Calculations on monoclinic CaGa₂SiPN₃ (Cm, monoclinic) with r2SCAN+D4 (remark: doubtful: it includes the strain energy of another functional's geometry) yield an E_mix (ref. CaGa₂SiN₄ and CaGa₂SiP₄, both I4̄2m) of 107.8 meV atom⁻¹.